DFT results

formula & space group & case & method & remark & result & experiment \\
\hline
Co$_2$CuAl & I4/mmm & - & HISS & doubtful: the cell isn't fully relaxed & frequency of the lowest Γ-point optical mode (negative values denote imaginary frequencies) -439.0 1/cm & - \\
Sn$_2$Se & P6$_3$/mmc & - & HSE06 & - & frequency of the lowest Γ-point optical mode (negative values denote imaginary frequencies) -51.04 1/cm & - \\
RbMgCrI$_6$ & P312 & - & PET-OMat-S (machine-learned potential) & - & frequency of the lowest Γ-point optical mode (negative values denote imaginary frequencies) 34.02 1/cm & - \\
Cd$_6$Se$_2$TeS$_3$ & P1 & - & Stillinger-Weber (force field) & - & frequency of the lowest Γ-point optical mode (negative values denote imaginary frequencies) 77.48 1/cm & - \\
N (elemental nitrogen) & P6$_3$/mmc & uniaxial strain ε = +1.5% along [11$\bar{2}$0] & r²SCAN+D3(BJ) & - & frequency of the lowest Γ-point optical mode (negative values denote imaginary frequencies) -55.64 1/cm & - \\
Pt$_4$Pd$_3$Si & I4/mmm & sheared by +2.25% between the [110] and [001] axes & r2SCAN & - & frequency of the lowest Γ-point optical mode (negative values denote imaginary frequencies) 69.44 1/cm & - \\
TiTaWAl & F$\bar{4}$3m & - & LDA & - & frequency of the lowest Γ-point optical mode (negative values denote imaginary frequencies) 147.9 1/cm & - \\
K3Sc3Se2STe3 & Cm & +1.6% uniaxial strain along [100], other dimensions held & PBEsol & - & frequency of the lowest Γ-point optical mode (negative values denote imaginary frequencies) 79.40 1/cm & - \\
Ca2CuS3 & Immm & - & SevenNet-l3i5 (machine-learned potential) & - & frequency of the lowest Γ-point optical mode (negative values denote imaginary frequencies) 77.80 1/cm & - \\
beta-Ga2O3 & C2/m & -1.5% biaxial strain in the (010) plane & PBEsol & - & frequency of the lowest Γ-point optical mode (negative values denote imaginary frequencies) 106.2 1/cm; one-third of the trace of the high-frequency dielectric tensor 4.140; long-wavelength refractive index n$_∞$ averaged over polarisation directions 2.035 & unstrained Ga2O3 (C2/m): electronic permittivity 3.61; unstrained Ga2O3 (β, C2/m): refractive index 1.89 \\
CdHgZn2Se4 & Cm & - & HSE06 & - & frequency of the lowest Γ-point optical mode (negative values denote imaginary frequencies) 28.79 1/cm & - \\
Fr2CuAgTiTe4 & C222 & - & HISS+SOC & - & frequency of the lowest Γ-point optical mode (negative values denote imaginary frequencies) 23.11 1/cm & - \\